Crystal  Space group  System  experimental value  Method  Electronic specific heat coefficient [mJ/(mol K²)]
SmRuGe  P4/nmm  (100) surface, 4.3 Å film  -  PBEsol+DMFT  9.126
Mo3B4  Immm  -  -  PBEsol+DMFT  8.400
C15 NbCo2  Fd-3m  +1% uniaxial strain along [111]  unstrained NbCo2 (MgCu2 type, Fd-3m): Sommerfeld coefficient = 18.9 mJ/(mol K²)  PBEsol+DMFT  14.493
Sc3Ni2Hg  P4/mmm  -  -  PBEsol+DMFT  12.012
Ru4FeIr4(101)  I4/mmm  film 6.8 angstroms in thickness  -  PBEsol+DMFT  62.406
VW2CN2  Amm2  -  -  PBEsol+DMFT  5.862
MoInO4  Cmmm  (010) surface, 6.8 Å film  -  PBEsol+DMFT  29.934
CoRh2Se2O2  Imma  -  -  PBEsol+DMFT  35.140
NbVW  Imma  -  -  PBEsol+DMFT  3.918
MnCo3  I4/mmm  -  -  PBEsol+DMFT  44.12
HfVSi2C4  P3m1  -  -  PBEsol+DMFT  4.968
NbW2Se4Te2  P3m1  -  -  PBEsol+DMFT  23.508